Calculated properties

r2SCAN meta-GGA predicts that AlCa<sub>2</sub>Pt<sub>2</sub> [C2/c] has a G-modulus of 38.9 GPa, an E-modulus of 101 GPa, a lateral contraction ratio ν of 0.30, a mass density of 7.75 g/cm3, a B of 82.4 GPa and a Ranganathan–Ostoja-Starzewski anisotropy index of 0.29.

r2SCAN meta-GGA gives GaHfW [Pmmn] a DOS at E<sub>F</sub> of 0.38 per eV per atom.

r2SCAN meta-GGA gives Ca<sub>2</sub>LaN<sub>4</sub>V [Pmn2<sub>1</sub>] a largest electro-optic tensor element r<sub>ij</sub> of 6.37 pm/V, a maximum electro-optic figure of merit n³r of 88.6 pm/V and a largest n³r divided by the dielectric constant along the field of 4.74 pm/V.

r²SCAN with HSE06 band edges gives interstitial aluminum in Al<sub>4</sub>O<sub>8</sub>Si [C2/m] (remark: further charges may be stable) a FWHM at room temperature of the luminescence from hole capture by a centre of charge +2 of 0.98 eV.

r²SCAN+rVV10 predicts that Au<sub>2</sub>Cs<sub>2</sub>P<sub>2</sub>S<sub>6</sub> [C2/m] has a normalized first moment of the occupied S 3p projected density of states about the VBM of -2.48 eV.

r2SCAN meta-GGA predicts that BiMn<sub>3</sub>Zr<sub>2</sub> [P6<sub>3</sub>/mmc] has a highest magnetic moment on any atom of 3.55 μB, a spontaneous magnetization of 0.00 T, a magnitude of the spin polarization at the Fermi level of 0.00 % and an energy advantage of parallel spin alignment over the best alternative arrangement of -31 meV per magnetic atom.

r²SCAN+U gives Cl<sub>8</sub>CrMn<sub>2</sub>Na [P2/m] a spontaneous magnetization of 0.56 T.

DFT-LDA predicts that MoNb<sub>2</sub>Ta [Pmmm] (on the lattice of Nb2WMo) has a lowest ω<sub>opt</sub>(Γ) (< 0 if imaginary) of 159.6 cm^-1.